## ZrInB (space group P-3m1)
r2SCAN meta-GGA results
cell volume (Z = 2): 101.0 Å³

## CoPO4 (space group Cc)
r²SCAN+U results
cell volume: 371.5 Å³
number of formula units Z: 4

## Cu4AuSn (space group C2)
r2SCAN meta-GGA results
cell volume (Z = 2): 171.0 Å³

## MnGa2In6 (space group P-62m)
HSE12 results
cell volume: 213.9 Å³
number of formula units Z: 1

## Li4MnTiW2O12 (space group P1)
r²SCAN+U results
cell volume: 194.2 Å³
number of formula units Z: 1

## Ag4InBi (space group R3)
DFT (PBEsol) results
cell volume (hexagonal axes, 18 atoms): 361.7 Å³
volume per atom: 20.10 Å³

## Ni2Ag3 (space group I4/mmm)
HSE06 hybrid DFT results
remark: doubtful: the cell isn't fully relaxed
cell volume (Z = 2): 154.8 Å³

## Na2ZnIn3 (space group R-3m)
r2SCAN meta-GGA results
cell volume (hexagonal axes, Z = 3): 443.7 Å³

## V3Os3Be2 (space group R32)
r2SCAN meta-GGA results
cell volume (hexagonal axes): 295.0 Å³
number of formula units Z: 3
volume per atom: 12.29 Å³

## Sr4SbP2 (space group I-42d)
r²SCAN+rVV10 results
cell volume: 850.9 Å³
number of formula units Z: 4

## LaYO3 (space group P3m1)
PW91 results
cell volume (Z = 1): 75.94 Å³

## HfZrTa2W4C8 (space group P-1)
PET-OMAD-S (machine-learned potential) results
cell volume: 174.4 Å³
number of formula units Z: 1
volume per atom: 10.90 Å³